Compound; Symmetry; Method; Remark; Result
Fe26Pt3; I4/mmm; r²SCAN; the magnetic order is undecided; total spin moment per formula unit 70.63 μB
FeTa4Se8; P6_3/mmc; r²SCAN; -; net moment per formula unit 3.30 μB
CsCoCrO4; Pmmn; PBE+U; another spin order may be lower; net moment 2.00 μB per formula unit
Gd3Pd2In3; P-62m; r²SCAN; -; net magnetic moment 0.00 μB per formula unit